First-principles data

With r2SCAN meta-GGA, we obtain for SrRhF$_6$ [R-3] a V$_{zz}$ at the F nucleus of 16.5 ×10²¹ V/m² and an EFG asymmetry (F) of 0.20.